When potassium nonahydridorhenate(VII) (space group P-62m, hexagonal) is calculated with DFT-r2SCAN, the static dielectric constant κ is 6.9. When Sr6Te5Se (space group C2/m, monoclinic) is calculated with r2SCAN and r2SCAN+rVV10, the static dielectric constant κ is 10.4. We ran DFT-r2SCAN on beryllium sulphide (space group P63mc, hexagonal) and found that its static dielectric constant κ is 7.1. We ran DFT-PBEsol on YLu3S8 (space group P1, triclinic) (constrained to the YSc3S8 lattice) and found that its static dielectric constant κ is 11.8. When KCu3Te2 (space group C2/m, monoclinic) is calculated with DFT-r2SCAN, the static dielectric constant κ is 14.0. When Na2HgSe2 (space group I4/mmm, tetragonal) is calculated with DFT-PBEsol, the static dielectric constant κ is 7.8. We ran DFT-r2SCAN on Al3BC3 (space group P63/mmc) and found that its static dielectric constant κ is 14.9. When C14H14CoN2O8 (space group P-1, triclinic) is calculated with r2SCAN+rVV10 and HSE06, the static dielectric constant κ is 4.7.